Computed values

With PBEsol, we obtain for body-centered cubic Ru a volume of the conventional unit cell (2 atoms) of 27.49 Å³ and a volume per atom of 13.74 Å³. With r2SCAN, we obtain for CaLi₂SiO₄ (I4̄2m, No. 121) a unit-cell volume of 163.4 Å³ and a number of formula units Z of 2. With r2SCAN+rVV10, we obtain for TlGdAgTe3 (Cmcm) a unit cell volume (Z = 4) of 738.5 Å³. Calculations on CoCrF₆ (cobalt chromium fluoride) (I4/m, No. 87) with r2SCAN+U yield a cell volume (16 atoms) of 208.2 Å³ and a volume per atom of 13.01 Å³. Calculations on SnGe₂O₆ (C2, No. 5) with PBEsol yield a unit cell volume (18 atoms) of 264.2 Å³. Calculations on Au with CHGNet 0.3.0 (machine-learned potential) yield a unit cell volume of 72.60 Å³ and a number of atoms in the cell of 4. Calculations on Ti₂CB (P3̄m1, No. 164) with LDA yield a unit cell volume (Z = 3) of 124.3 Å³. With PBEsol, we obtain for CuAuK₄AsP (Cm, No. 8) a volume of the unit cell (16 atoms) of 431.7 Å³ and a volume per atom of 26.98 Å³. Calculations on PdCo₂PtGe₂ (palladium cobalt platinum germanide) (P3m1, No. 156) with LDA yield a unit cell volume of 78.55 Å³, a number of formula units Z of 1 and a volume per atom of 13.09 Å³. With HSE06, we obtain for NaNiO2 (P21/c) a volume of the unit cell (Z = 2) of 78.06 Å³. Calculations on SnS₂ (tin sulfide) (P4₂/mnm, No. 136) with PET-OMat-S (machine-learned potential) yield a cell volume (6 atoms) of 146.2 Å³. Calculations on Ir (P6₃/mmc, No. 194) with r2SCAN yield a volume of the conventional unit cell of 56.92 Å³, a number of atoms in the cell of 4 and a volume per atom of 14.23 Å³. Calculations on CuBi₂VO₆ (copper bismuth vanadium oxide) (C2/m, No. 12) with r2SCAN (remark: doubtful: a missing or small moment may come from starting with too little spin, or none) yield a cell volume of 248.5 Å³ and a number of formula units Z of 2. Calculations on B₂Al₄N₅As (P3m1, No. 156) with PET-OMAD-S (machine-learned potential) yield a unit cell volume of 129.1 Å³, a number of atoms in the cell of 12 and a volume per atom of 10.76 Å³. Calculations on VTiSi (vanadium titanium silicide) (I4/mmm, No. 139) with r2SCAN yield a volume of the conventional unit cell (12 atoms) of 171.7 Å³. With PBEsol, we obtain for CsTlBr₂ (cesium thallium bromide) (P3̄m1, No. 164) a cell volume V of 161.9 Å³ and a number of atoms in the cell of 4. Calculations on SnCd2Se2Te (P-3m1) with PBEsol yield a cell volume (6 atoms) of 150.9 Å³ and a volume per atom of 25.15 Å³. Calculations on intermetallic MoNi₂Cu (P4/mmm, No. 123) with PET-OMat-S (machine-learned potential) yield a unit-cell volume of 48.91 Å³ and a number of atoms in the cell of 4. Calculations on Cd₂AsI (I4̄2d, No. 122) with HSE06 yield a cell volume of 550.9 Å³ and a number of formula units Z of 4. Calculations on intermetallic ZrBe₂ (P6₃/mmc, No. 194) with PBEsol yield a unit cell volume (6 atoms) of 79.92 Å³. Calculations on intermetallic Co₅Ni₃ (I4̄m2, No. 119) with r2SCAN yield a conventional cell volume of 170.2 Å³ and a number of atoms in the cell of 16. With MS0, we obtain for intermetallic Y₄RuCo (I422, No. 97) a unit cell volume of 288.7 Å³ and a number of atoms in the cell of 12. With HSE06, we obtain for PtPdCo2Ni2 (Imm2) a cell volume V of 156.9 Å³ and a number of formula units Z of 2. Calculations on tetragonal InTe (I4/mcm) with MACE-MPA-0 (machine-learned potential) yield a unit cell volume of 541.7 Å³ and a number of formula units Z of 8.